Computed values

[r²SCAN+U] HgZnCoF6 (#163): sizes of spin moments (with spin-orbit coupling, Co) = 2.64 μB